formula	system	method	heat of solution of Cu [eV]	heat of solution of Cu at saturation [eV]	change of volume by one atom of Cu [Å³]	excess of the heat at saturation over that from the element [eV]
cubic Laves phase W<sub>2</sub>Hf	dilute-limit Cu incorporation	r2SCAN meta-GGA	1.26	1.53	-4.4	0.27